DFT results

P-type carriers in cadmium germanium phosphide chalcopyrite was studied in PBEsol on HSE06 bands with spin–orbit coupling, where its conductivity mass at 300 K (a) equals 0.51 m_e and its conductivity mass at 300 K (c) equals 0.24 m_e.
Within PBEsol on HSE06 bands, electrons in wurtzite GaP [P63mc] (remark: The mobility isn't shown to be converged with the carriers' mesh of wavevectors; Its two meshes differ by a factor of 1.5 or more, so the mobility and what follows from it may be far off) is found to have a conductivity mass at 300 K (a) of 0.27 m_e and a conductivity mass at 300 K (c) of 0.42 m_e.